| formula | space group | functional | formation energy from the elements [eV/atom] |
|---|---|---|---|
| ScI2Cl | C2/m | r2SCAN+rVV10 | -1.77 |
| tetragonal VBeLiO4 | I-4 | r²SCAN | -2.65 |